| compound | symmetry | system | functional | remark | result |
|---|---|---|---|---|---|
| trigonal ordered Mg0.125Zn0.875O | P3m1 | Zn_Mg, Δμ at the growth limit of lowest defect ΔH_f | r²SCAN with HSE06 band edges | - | ΔE_f(q = 0) with the Fermi energy at the VBM -0.10 eV |
| antiperovskite Sr3SnO | Pm-3m | Vac_Sr, Δμ at the growth limit of lowest defect ΔH_f | r²SCAN+rVV10 with HSE06 band edges | - | ΔE_f(q = 0) with the Fermi energy at the VBM 0.54 eV; ΔE_f(q = -1) with the Fermi energy at the VBM 0.54 eV; ΔE_f(q = -2) with the Fermi energy at the VBM 0.55 eV |
| chalcopyrite MgSiAs2 | I-42d | Vac_Si, Δμ at the growth limit of lowest defect ΔH_f | r²SCAN with HSE06 band edges | further charges may be stable | ΔE_f(q = -4) with the Fermi energy at the VBM 8.92 eV |
| monoclinic Bi3InSn2Se8 | C2/m | Pm_Sn, Δμ at the growth limit of lowest defect ΔH_f | r²SCAN+rVV10 with HSE06 band edges | - | ΔE_f(q = +1) with the Fermi energy at the VBM -0.08 eV; ΔE_f(q = 0) with the Fermi energy at the VBM 0.57 eV; ΔE_f(q = -1) with the Fermi energy at the VBM 1.94 eV |
| BaZrN2 | P4/nmm | K on Ba's site, in the growth that favours it most | r²SCAN with HSE06 band edges | - | ΔE_f(q = 0) with the Fermi energy at the VBM 2.07 eV; ΔE_f(q = -1) with the Fermi energy at the VBM 2.08 eV |
| orthorhombic Ag2Zr(SeO3)2F2 | Cmce | Vac_O, Wyckoff position 16g (0.18, 0.07, 0.49), in equilibrium with the host's decomposition products | r²SCAN with HSE06 band edges | further charges may be stable | ΔE_f(q = +2) with the Fermi energy at the VBM -0.32 eV; ΔE_f(q = +1) with the Fermi energy at the VBM 0.48 eV; ΔE_f(q = 0) with the Fermi energy at the VBM 2.16 eV |
| InGa3N4 | P3m1 | Ga on In's site, in equilibrium with the phases into which the crystal would decompose | r²SCAN with HSE06 band edges | Its formation energy is below zero at every Fermi level, so either the crystal takes up this defect in bulk, or a competing phase that would limit it isn't listed | ΔE_f(q = +1) with the Fermi energy at the VBM -0.26 eV; ΔE_f(q = 0) with the Fermi energy at the VBM -0.57 eV |
| BaBiSbO6 | P-31c | Sb vacancy, in equilibrium with the phases into which the crystal would decompose | r²SCAN with HSE06 band edges | - | ΔE_f(q = +3) with the Fermi energy at the VBM -0.49 eV; ΔE_f(q = +2) with the Fermi energy at the VBM 0.32 eV; ΔE_f(q = +1) with the Fermi energy at the VBM 1.73 eV; ΔE_f(q = 0) with the Fermi energy at the VBM 4.01 eV; ΔE_f(q = -2) with the Fermi energy at the VBM 10.09 eV; ΔE_f(q = -4) with the Fermi energy at the VBM 16.97 eV |
| tetragonal YPS4 | I4_1/acd | O_S, 32g (0.07, 0.0, 0.84), in the defect's most favourable growth limit | r²SCAN with HSE06 band edges | further charges may be stable | ΔE_f(q = 0) with the Fermi energy at the VBM 0.61 eV |
| 2H-GaSb | - | O_Sb, Δμ at the growth limit of lowest defect ΔH_f | r²SCAN+rVV10 with HSE06 band edges | further charges may be stable | ΔE_f(q = +1) with the Fermi energy at the VBM 2.62 eV; ΔE_f(q = 0) with the Fermi energy at the VBM 2.84 eV; ΔE_f(q = -1) with the Fermi energy at the VBM 2.88 eV; ΔE_f(q = -2) with the Fermi energy at the VBM 3.79 eV; ΔE_f(q = -3) with the Fermi energy at the VBM 4.70 eV |
| beta-Y2Si2O7 | C2/m | As_Si, Δμ at the growth limit of lowest defect ΔH_f | r²SCAN with HSE06 band edges | - | ΔE_f(q = +1) with the Fermi energy at the VBM -2.22 eV; ΔE_f(q = 0) with the Fermi energy at the VBM 1.96 eV; ΔE_f(q = -1) with the Fermi energy at the VBM 5.42 eV; ΔE_f(q = -2) with the Fermi energy at the VBM 11.81 eV; ΔE_f(q = -3) with the Fermi energy at the VBM 17.14 eV |
| B1 AlN | - | Be_Al, Δμ at the growth limit of lowest defect ΔH_f | r²SCAN with HSE06 band edges | further charges may be stable | ΔE_f(q = 0) with the Fermi energy at the VBM 3.06 eV; ΔE_f(q = -1) with the Fermi energy at the VBM 3.37 eV |
| alpha-GaN | - | Fe_Ga, Δμ at the growth limit of lowest defect ΔH_f | r²SCAN with HSE06 band edges | - | ΔE_f(q = +3) with the Fermi energy at the VBM 0.94 eV; ΔE_f(q = +2) with the Fermi energy at the VBM 0.75 eV; ΔE_f(q = +1) with the Fermi energy at the VBM 0.90 eV; ΔE_f(q = 0) with the Fermi energy at the VBM 1.43 eV; ΔE_f(q = -1) with the Fermi energy at the VBM 4.46 eV |
| 3R-AgInO2 | - | Cl_O, chemical potentials set by the host's decomposition products | r²SCAN with HSE06 band edges | further charges may be stable | ΔE_f(q = +1) with the Fermi energy at the VBM 1.34 eV; ΔE_f(q = 0) with the Fermi energy at the VBM 2.90 eV |
| monoclinic CaLaAgTe3 | P2_1/m | N_Te, at (0.58, 0.25, 0.34), Wyckoff 2e, for the growth condition that minimizes the defect's E_f | r²SCAN+rVV10 with HSE06 band edges | further charges may be stable | ΔE_f(q = +1) with the Fermi energy at the VBM 3.52 eV; ΔE_f(q = -1) with the Fermi energy at the VBM 3.73 eV |
| orthorhombic Sr2LaGaO5 | Fmmm | Vac_Sr, at (0.25, 0.25, 0.25), Wyckoff 8f, defect E_form minimized over allowed chemical potentials | r²SCAN with HSE06 band edges | further charges may be stable | ΔE_f(q = +2) with the Fermi energy at the VBM 3.41 eV; ΔE_f(q = 0) with the Fermi energy at the VBM 3.67 eV; ΔE_f(q = -1) with the Fermi energy at the VBM 3.69 eV; ΔE_f(q = -2) with the Fermi energy at the VBM 4.60 eV |